First-principles data

crystal; symmetry; system; theory; result
MgFeSiO4; Pnma; at 600 K; r2SCAN+U; "frequency below which heat is carried in 100 nm grains (50%) 95 cm-1; frequency below which heat is carried in 100 nm grains (90%) 318 cm-1"
Mo1 O6 Rb2 Se1; #62; at T = 300 K; r2SCAN; frequency below which heat is carried in 100 nm grains (90%) 752 cm-1
scheelite-type LiScF₄; -; at T = 300 K; r2SCAN; "frequency below which heat is carried in 100 nm grains (50%) 96 cm-1; frequency below which heat is carried in 100 nm grains (90%) 344 cm-1"
B1 O3 Rh1; #167; at T = 600 K; r2SCAN; "frequency below which heat is carried in 100 nm grains (50%) 142 cm-1; frequency below which heat is carried in 100 nm grains (90%) 271 cm-1"
SrLaAsTe; R3m; at 600 K; r2SCAN+rVV10; "frequency below which heat is carried in 100 nm grains (50%) 63 cm-1; frequency below which heat is carried in 100 nm grains (90%) 103 cm-1"
Ag1 In4 Mn1 S8; #160; at T = 600 K; r2SCAN; "frequency below which heat is carried in 100 nm grains (50%) 35 cm-1; frequency below which heat is carried in 100 nm grains (90%) 117 cm-1"
Al1 Ba1 F1 O4 Sr2; #140; at T = 300 K; r2SCAN; "frequency below which heat is carried in 100 nm grains (50%) 83 cm-1; frequency below which heat is carried in 100 nm grains (90%) 325 cm-1"
epsilon-FeO(OH); -; at T = 600 K; r2SCAN+U; "frequency below which heat is carried in 100 nm grains (50%) 127 cm-1; frequency below which heat is carried in 100 nm grains (90%) 309 cm-1"
Ba1 C1 Cl1 N1 S1; #11; at T = 300 K; r2SCAN; frequency below which heat is carried in 100 nm grains (50%) 44 cm-1
Hf1 O4 Zr1; #109; at T = 600 K; r2SCAN; "frequency below which heat is carried in 100 nm grains (50%) 105 cm-1; frequency below which heat is carried in 100 nm grains (90%) 291 cm-1"
Ba1 Sb2 Sr2; #164; at T = 600 K; r2SCAN+rVV10; "frequency below which heat is carried in 100 nm grains (50%) 40 cm-1; frequency below which heat is carried in 100 nm grains (90%) 80 cm-1"
Al1 Fe1 O6 Y2; #14; at T = 600 K; r2SCAN+U; "frequency below which heat is carried in 100 nm grains (50%) 90 cm-1; frequency below which heat is carried in 100 nm grains (90%) 312 cm-1"
O4 Pd3 Tl1; #225; at T = 600 K; r2SCAN; "frequency below which heat is carried in 100 nm grains (50%) 106 cm-1; frequency below which heat is carried in 100 nm grains (90%) 406 cm-1"
stannite-type CuZn₂InSe₄; -; at T = 300 K; r2SCAN; "frequency below which heat is carried in 100 nm grains (50%) 48 cm-1; frequency below which heat is carried in 100 nm grains (90%) 97 cm-1"
In2 Ni1 Se4; #1; at T = 600 K; r2SCAN+rVV10; "frequency below which heat is carried in 100 nm grains (50%) 37 cm-1; frequency below which heat is carried in 100 nm grains (90%) 71 cm-1"
Ba1 O5 Pd1 Y2; #127; at T = 300 K; r2SCAN; "frequency below which heat is carried in 100 nm grains (50%) 95 cm-1; frequency below which heat is carried in 100 nm grains (90%) 353 cm-1"
O10 Sc2 Si3 Sr1; #11; at T = 300 K; r2SCAN; "frequency below which heat is carried in 100 nm grains (50%) 84 cm-1; frequency below which heat is carried in 100 nm grains (90%) 306 cm-1"
As2 Cu3 O8; #2; at T = 300 K; r2SCAN; "frequency below which heat is carried in 100 nm grains (50%) 82 cm-1; frequency below which heat is carried in 100 nm grains (90%) 211 cm-1"
F4 Mg1 Zn1; #30; at T = 300 K; r2SCAN; "frequency below which heat is carried in 100 nm grains (50%) 89 cm-1; frequency below which heat is carried in 100 nm grains (90%) 247 cm-1"
Ca1 I2; #164; at T = 300 K; r2SCAN+rVV10; "frequency below which heat is carried in 100 nm grains (50%) 42 cm-1; frequency below which heat is carried in 100 nm grains (90%) 90 cm-1"
Ba2AsP; Cm; at 600 K; r2SCAN+rVV10; "frequency below which heat is carried in 100 nm grains (50%) 47 cm-1; frequency below which heat is carried in 100 nm grains (90%) 103 cm-1"
melilite-type Pr₂Be₂GeO₇; -; at T = 600 K; r2SCAN; "frequency below which heat is carried in 100 nm grains (50%) 71 cm-1; frequency below which heat is carried in 100 nm grains (90%) 249 cm-1"
Ca1 Sr2 Te3; #164; at T = 300 K; r2SCAN+rVV10; "frequency below which heat is carried in 100 nm grains (50%) 64 cm-1; frequency below which heat is carried in 100 nm grains (90%) 96 cm-1"
Cu1 Mg1 O2; #67; at T = 300 K; r2SCAN; "frequency below which heat is carried in 100 nm grains (50%) 145 cm-1; frequency below which heat is carried in 100 nm grains (90%) 350 cm-1"